Computed values

| compound | space group | system | theory | remark | result |
|---|---|---|---|---|---|
| BaLa2MnSe5 | I4/mcm | - | r²SCAN+rVV10 | - | splitting between the top valence band and the next same-spin band 0.00 eV |
| cristobalite-like GeSe2 | I-42d | Sb on Ge's site | HSE06 | further charges may be stable | transition level ε(+1/-1) measured from the VBM 1.26 eV; transition level ε(+1/-1) measured down from the CBM 1.21 eV |
| Y5MgIn4 | P4/mmm | - | r²SCAN | - | reflectance at 450 nm 58 %; reflectance at 550 nm 60 %; reflectance at 633 nm 60 %; reflectance at 650 nm 60 % |
| Sc4RhCu2Zn | R-3m | - | r²SCAN | - | occupation n_3d per Sc atom 1.9; occupied Sc 3d band center relative to the Fermi level -1.95 eV; occupation n_4d per Rh atom 8.4; occupied Rh 4d band center relative to the Fermi level -2.81 eV; occupation n_3d per Cu atom 9.7; occupied Cu 3d band center relative to the Fermi level -3.28 eV |
| Ca6MgZn5 | Cmmm | - | r²SCAN | - | occupation n_3d per Zn atom 10; occupied Zn 3d band center relative to the Fermi level -7.13 eV |
| In6LuScO2 | Fm-3m | - | MACE-MPA-0 (machine-learned potential) | - | elastic constant C11 1264 GPa; elastic constant C12 485.6 GPa; elastic constant C44 -235.2 GPa |
| BaInGeF | P4/nmm | - | HSE06 + spin-orbit coupling | - | carrier concentration n = p in the undoped material at 300 K 1.6e+20 cm^-3; carrier concentration n = p in the undoped material at 600 K 2.3e+20 cm^-3; carrier concentration n = p in the undoped material at 900 K 3e+20 cm^-3 |
| BaNi2Sn2O7 | I4/mmm | at 600 K | r²SCAN+U | - | median mean free path of heat-carrying phonons 7.4 nm; median speed of heat-carrying phonons 3.0 km s⁻¹; median phonon lifetime (heat-carrying modes) 2.8 ps |
| SrSiTeO6 | P312 | (10-12) facet | r²SCAN | may be polar | specific surface energy 1.12 J/m² |
| CaLa2FeO6 | P-1 | - | r²SCAN+U | - | elastic modulus c24 23.2 GPa; elastic modulus c25 6.6 GPa; elastic modulus c26 -23.6 GPa; elastic modulus c34 -21.9 GPa; elastic modulus c35 -11.9 GPa; elastic modulus c36 -2.1 GPa |
| Na2Np2HfS6 | C2/m | - | r²SCAN shifted to the HSE06 gap | - | n(589 nm, E ⊥ ab) 2.33; n (E ∥ a, λ = 589 nm) 2.84; refractive index for 589 nm light polarised parallel to the b-axis 2.98 |
| perovskite terbium chromite | - | - | r²SCAN+U | - | maximum atomic-sphere spin moment excluding 4f moments 2.37 μB; splitting between spin-up and spin-down bands averaged over the top 1 eV of filled states 0.020 eV; average spin splitting within 1 eV above the conduction band minimum 0.014 eV; energy of the most stable non-altermagnetic spin configuration with respect to the most stable altermagnetic one 3.8 meV per magnetic atom |
| Pd3Pt2Cu4 | C2/m | - | r²SCAN | - | interband ε_2 at 3 eV 11; interband ε_2 at 5 eV 5.1 |
| BaRh2GaAs | I4mm | - | r²SCAN | - | reflectance at 450 nm 44 %; reflectance at 550 nm 42 %; reflectance at 633 nm 51 %; reflectance at 650 nm 53 % |
| LaOBr/Mo0.75W0.25Te2 heterobilayer | - | - | r²SCAN+rVV10 with HSE06 band edges | - | conduction band discontinuity ΔE_c (positive if higher in LaOBr) 1.28 eV |
| MgTaAg6 | P4/mmm | - | r²SCAN | - | calculated bandgap 0.00 eV |